DFT results

fluorite CeO2, +1.5% biaxial strain in the (001) plane; r²SCAN (remark: doubtful); effective mass of electrons 3.42 m_0
rhombohedral Ti2ZnMgO6 (R3); WC; effective mass of electrons 3.12 m_0
β-SiC; SCAN; effective mass of electrons 0.29 m_0 [experiment: electron mass 0.31 m_e (zincblende)]
c-BAs, -1.6% biaxial strain in the (111) plane; PBE; effective mass of electrons 0.30 m_0
Al2AsPO8 (I-4); PBE; effective mass of electrons 0.75 m_0
2H-SnS2 (P-3m1); r2SCAN+D3(BJ); effective mass of electrons 0.43 m_0
orthorhombic PNCl2 (Cmc2_1); r2SCAN+rVV10; effective mass of electrons 1.93 m_0
cubic BeTe (F-43m); r²SCAN; effective mass of electrons 0.36 m_0
trigonal BeCl2 (P3_121); PBEsol; effective mass of electrons 0.43 m_0
trigonal Al2GaN3 (P3m1); PBE; effective mass of electrons 0.24 m_0
B2 CsI; PBEsol; effective mass of electrons 0.27 m_0 [experiment: electron mass 0.42 m_e (CsCl type, band mass, not polaron mass)]
trigonal GaSrSiH (P3m1), +1% biaxial strain in the (0001) plane; PBEsol (remark: doubtful: the gap is so narrow that the bands may be inverted); effective mass of electrons 0.28 m_0
wolframite TaInO4 (P2/c); r²SCAN; effective mass of electrons 1.12 m_0
cubic perovskite CsGeBr3; PBE+D3(BJ)+SOC (remark: doubtful: the gap is so narrow that the bands may be inverted); effective mass of electrons 0.05 m_0
beta-InSe, -4.5% biaxial strain in the (0001) plane, other dimensions held; r2SCAN+D3(BJ)-ATM; effective mass of electrons 0.14 m_0 [experiment: unstrained InSe (phase not stated): electron mass 0.143 m_e]
magnesite (MgCO3) (R-3c); PBE+D4; effective mass of electrons 1.15 m_0
rock-salt PbSe (Fm-3m), +2.25% biaxial strain in the (001) plane; r²SCAN; effective mass of electrons 0.16 m_0 [experiment: unstrained PbSe (Fm-3m): electron mass 0.07 m_e (300 K)]
cubic PtHfSi (F-43m); PBEsol; effective mass of electrons 1.05 m_0
tetragonal ordered Ga0.5Al0.5P (P-4m2); WC; effective mass of electrons 0.43 m_0
YLaGeI2, free-standing 2D crystal, +0.75% biaxial strain in its plane; PBE; effective mass of electrons 0.27 m_0
trigonal BiCl3 (P-31c); r2SCAN+D4; effective mass of electrons 0.58 m_0
NaCl-type SrO, -0.5% biaxial strain in the (111) plane; PBEsol; effective mass of electrons 0.50 m_0 [experiment: unstrained SrO (Fm-3m): electron mass 0.77 m_e (polaron, Hall mobility)]
rhombohedral Ag3I2Cl (R3m); r2SCAN+D4; effective mass of electrons 0.25 m_0
MgO (Fm-3m), at 1.5 GPa; r2SCAN+D4; effective mass of electrons 0.37 m_0